Calculated properties

formula  symmetry  method  unit-cell volume (hexagonal axes) [Å³]  number of atoms in the cell  volume per atom [Å³]
Mg3InGe8  R-3m  PBEsol  769.0  36  21.36